Compound; Space group; Functional; Result
Ga₂SeO₆; P4₂/mnm, No. 136; r²SCAN shifted to the HSE06 gap; "refractive index n (λ → ∞) 2.00; electronic dielectric constant 4.00; index of refraction at 589 nm 2.05; static electronic birefringence 0.068; birefringence (λ = 589 nm) 0.055; direct absorption onset at α = 1 μm⁻¹ 3.12 eV"
Na₂PbCl₆; R-3, No. 148; r²SCAN+rVV10 shifted to the HSE06 gap; "refractive index n (λ → ∞) 1.86; electronic dielectric constant 3.44; index of refraction at 589 nm 1.95; static electronic birefringence 0.001; birefringence (λ = 589 nm) 0.022; νd 9.3"
S₄I₂O₁₅; P1, No. 1; r²SCAN+rVV10 shifted to the HSE06 gap; "refractive index n (λ → ∞) 1.84; electronic dielectric constant 3.38; index of refraction at 589 nm 1.88; static electronic birefringence 0.263; birefringence (λ = 589 nm) 0.296; νd 27"
LiMgCrO₄; Cmcm, No. 63; r²SCAN+U shifted to the HSE06 gap; "refractive index n (λ → ∞) 1.96; electronic dielectric constant 3.84; index of refraction at 589 nm 2.02; static electronic birefringence 0.147; birefringence (λ = 589 nm) 0.164; direct absorption onset at α = 1 μm⁻¹ 4.06 eV"
YZn₃N₃; P6₃/mmc, No. 194; r²SCAN shifted to the HSE06 gap; "refractive index n (λ → ∞) 2.54; electronic dielectric constant 6.44; index of refraction at 589 nm 2.73; static electronic birefringence 0.012; birefringence (λ = 589 nm) 0.060; direct absorption onset at α = 1 μm⁻¹ 1.87 eV"
CsPu2Cl5; Immm; r²SCAN+rVV10 shifted to the HSE06 gap; "refractive index n (λ → ∞) 2.44; electronic dielectric constant 5.95; index of refraction at 589 nm 1.61; static electronic birefringence 0.675; birefringence (λ = 589 nm) 0.454; direct absorption onset at α = 1 μm⁻¹ 1.17 eV"
Rb₂ZnPt₂O₆; C2/m, No. 12; r²SCAN shifted to the HSE06 gap; "refractive index n (λ → ∞) 2.13; electronic dielectric constant 4.54; index of refraction at 589 nm 2.21; static electronic birefringence 0.275; birefringence (λ = 589 nm) 0.320; νd 19"
KCa₂NpBr₈; P2/m, No. 10; r²SCAN+rVV10 shifted to the HSE06 gap; "refractive index n (λ → ∞) 1.72; electronic dielectric constant 2.97; index of refraction at 589 nm 1.75; static electronic birefringence 0.029; birefringence (λ = 589 nm) 0.034; νd 39"